formula	space group	case	theory	result	expt.
Cd3Au2Ni3	Pmmm, no. 47	(001)-plane biaxial strain: -0.8%	PET-OMAD-S (machine-learned potential)	softest optical mode frequency at q = 0 (negative if unstable) 60.66 cm^-1	-
NbVCN	P3m1, no. 156	-	PBEsol	softest optical mode frequency at q = 0 (negative if unstable) 198.2 cm^-1; phonon-limited basal-plane resistivity at 300 K 21.60 μΩ cm; phonon-induced electrical resistivity in the c direction at 300 K 24.14 μΩ cm; electron-phonon coupling strength λ 0.489; mean free path l_e of conduction electrons at 300 K 4.913 nm	-
CsNiCl3-type CdCsBr3	-	-	r²SCAN+rVV10	calculated density 4.79 g cm⁻³; E_hull (compound itself excluded from the hull) -19 meV per atom; energy of cohesion 2.81 eV per atom	density = 4.77 g/cm³ (hexagonal)
PbCuO4H4	P1, no. 1	-	r²SCAN	calculated density 5.14 g cm⁻³; E_hull (compound itself excluded from the hull) 49 meV per atom; energy of cohesion 3.72 eV per atom	-